DFT results

compound & symmetry & theory & mean Bader basin volume V$_{Bader}$ of Sc [Å^3] & mean Bader basin volume V$_{Bader}$ of Pt [Å^3] & mean Bader basin volume V$_{Bader}$ of O [Å^3] \\
\hline
Sc6Pt2O & P21/c & DFT-r2SCAN & 13.3 & 37.1 & 12.7 \\